compound, symmetry, system, method, result
BaY2Si3O10, P21/m, absolute temperature 300 K, r2SCAN, "κ_L,a 3.2 W m⁻¹ K⁻¹; lattice thermal conductivity along [010] 2.6 W m⁻¹ K⁻¹; c-axis phonon thermal conductivity k_ph 3.7 W m⁻¹ K⁻¹"
Sr2La4Pd3Pt3, I4/mmm, -, PBEsol, ΔE_f -0.81 eV atom⁻¹